First-principles data

Cs2TlSbO4 [I-4] | r2SCAN+rVV10 | hole mass (in the ab plane) 6.2 m_e | hole mass (along c) 6.5 m_e
SrAg2SnSe2S2 [C2] | r2SCAN+rVV10 | hole mass (along b) 0.30 m_e | hole mass (along c) 0.31 m_e | hole mass (normal to the bc plane) 0.95 m_e
K5AgSb2 [R-3m] | r2SCAN+rVV10 | hole mass (in the ab plane) 3.4 m_e | hole mass (along c) 1.9 m_e
La3NSe3 [P2_1/c] | r2SCAN+rVV10 | hole mass (along b) 1.1 m_e | hole mass (at 9° from a) 1.6 m_e | hole mass (at 9° from the normal to the ab plane) 11 m_e
PuBr3Cl [Imma] | r2SCAN+rVV10 | hole mass (along b) 3.5 m_e | hole mass (along c) 7.0 m_e | hole mass (along a) 11 m_e
Rb2AgF6 [C2/m] | r²SCAN | hole mass (along b) 18 m_e
Tl2Ca2O5 [Cmc2_1] | r²SCAN | hole mass (along b) 2.2 m_e | hole mass (along c) 2.8 m_e | hole mass (along a) 3.1 m_e
RbCr5S8 [C2/m] | r²SCAN | hole mass (at 14° from [10−1]) 0.64 m_e | hole mass (along b) 4.2 m_e
RbAl3P6O20 [C222_1] | r²SCAN | hole mass (along a) 2.8 m_e
RbOH [Cmc2_1] | r²SCAN | hole mass (along a) 1.7 m_e | hole mass (along c) 2.4 m_e
C12H7N3OS [Cc] | r2SCAN+rVV10 | hole mass (at 5° from c) 4.4 m_e | hole mass (along b) 7.1 m_e | hole mass (at 5° from the normal to the bc plane) 20 m_e
CsPaH2F8 [P-3] | r²SCAN | hole mass (in the ab plane) 11 m_e | hole mass (along c) 48 m_e
NaBaAgH4 [P3m1] | r²SCAN | hole mass (in the ab plane) 2.3 m_e | hole mass (along c) 0.69 m_e
C14H24CuN2O10S4 [P-1] | r2SCAN+rVV10 | hole mass (along b) 6.2 m_e | hole mass (at 13° from [10−1]) 44 m_e
HfP2S8 [P-4n2] | r2SCAN+rVV10 | hole mass (along c) 0.63 m_e
Ga2(SO4)(TeO3)(OH)2 [P2_1/m] | r2SCAN+rVV10 | hole mass (at 20° from the normal to the bc plane) 4.9 m_e | hole mass (at 20° from c) 12 m_e | hole mass (along b) 25 m_e
C32H28Cl4CuN6O2 [P-1] | r2SCAN+rVV10 | hole mass (at 13° from [110]) 7.5 m_e | hole mass (at 22° from [1−10]) 12 m_e
LaTiSi2O7 [C2] | r2SCAN+U | hole mass (at 26° from [101]) 20 m_e | hole mass (along b) 38 m_e
Ba2Ge [Pnma] | r²SCAN | hole mass (along b) 0.22 m_e | hole mass (along a) 1.1 m_e | hole mass (along c) 1.2 m_e
MoSeS [P-3m1] | r2SCAN+rVV10 | hole mass (in the ab plane) 0.80 m_e | hole mass (along c) 3.0 m_e
CsTlAl2Cl8 [R-3] | r2SCAN+rVV10 | hole mass (in the ab plane) 3.9 m_e | hole mass (along c) 48 m_e
K2Sc2PaS6 [C2/m] | r2SCAN+rVV10 | hole mass (at 2° from a) 15 m_e | hole mass (along b) 26 m_e
C18H15Cl6NO5 [P1] | r2SCAN+rVV10 | hole mass (at 7° from a) 17 m_e | hole mass (at 21° from b) 32 m_e
Ca3TeS2 [P-3m1] | r2SCAN+rVV10 | hole mass (in the ab plane) 0.60 m_e | hole mass (along c) 3.9 m_e